Calculated properties

KSr2F6 (No. 71) by r²SCAN -> energy above the hull (EAH) 51 meV/atom, cohesive energy 4.54 eV/atom, theoretical density 3.51 g/cm³
Ba4TiP4 (No. 218) by r2SCAN+rVV10 -> energy above the hull (EAH) 0.0 meV/atom, cohesive energy 4.43 eV/atom, theoretical density 4.19 g/cm³
lead bromide iodide (No. 62) by r2SCAN+rVV10 -> energy above the hull (EAH) 0.0 meV/atom, cohesive energy 2.91 eV/atom, theoretical density 6.81 g/cm³, formation energy with SOC -0.802 eV/atom
Li2CuF6 (No. 58) by r²SCAN -> energy above the hull (EAH) 24 meV/atom, cohesive energy 3.53 eV/atom, theoretical density 3.31 g/cm³
Li2NpN2 (No. 164) by r²SCAN -> energy above the hull (EAH) 0.0 meV/atom, cohesive energy 4.52 eV/atom, theoretical density 7.93 g/cm³, formation energy with SOC -1.119 eV/atom
calcium indium sulfide (No. 66) by r²SCAN -> energy above the hull (EAH) 41 meV/atom, cohesive energy 3.88 eV/atom, theoretical density 3.86 g/cm³ [measured: CaIn2S4 (spinel, Fd-3m): density = 4.198 g/cm³ (X-ray density)]
Th2PuN5 (No. 15) by r²SCAN -> energy above the hull (EAH) 60 meV/atom, cohesive energy 6.31 eV/atom, theoretical density 10.54 g/cm³, formation energy with SOC -1.495 eV/atom
LiBa3Ru2O9 (No. 63) by r²SCAN -> energy above the hull (EAH) 0.0 meV/atom, cohesive energy 5.21 eV/atom, theoretical density 6.19 g/cm³
CmAt2 (No. 160) by r2SCAN+rVV10 -> energy above the hull (EAH) 0.0 meV/atom, theoretical density 9.34 g/cm³, net magnetic moment 8 μB per formula unit, formation energy with SOC -1.010 eV/atom
CsAlSbH (R3m) by r2SCAN+rVV10 -> energy above the hull (EAH) 0.0 meV/atom, cohesive energy 2.88 eV/atom, theoretical density 4.06 g/cm³, formation energy with SOC -0.467 eV/atom
Cd2Fe(PO4)2 (P-1) by r2SCAN+U -> energy above the hull (EAH) 17 meV/atom, theoretical density 4.61 g/cm³
Li2Tl2PaSe4 (No. 12) by r2SCAN+rVV10 -> energy above the hull (EAH) 18 meV/atom, cohesive energy 4.02 eV/atom, theoretical density 6.89 g/cm³, formation energy with SOC -1.142 eV/atom
Ca2BN2H (Pnma) by r²SCAN -> energy above the hull (EAH) 0.0 meV/atom, cohesive energy 4.92 eV/atom, theoretical density 2.39 g/cm³ [measured: density = 2.365 g/cm³ (orthorhombic, calculated from X-ray cell)]
AgGa3As2Se2 (No. 115) by r²SCAN -> energy above the hull (EAH) 16 meV/atom, cohesive energy 3.25 eV/atom, theoretical density 5.44 g/cm³
CaAgTeBr (No. 166) by r2SCAN+rVV10 -> energy above the hull (EAH) 30 meV/atom, cohesive energy 3.69 eV/atom, theoretical density 5.08 g/cm³, formation energy with SOC -1.337 eV/atom
K3LiIrO4 (C2/c) by r²SCAN -> energy above the hull (EAH) 0.0 meV/atom, cohesive energy 4.03 eV/atom, theoretical density 4.31 g/cm³, formation energy with SOC -1.517 eV/atom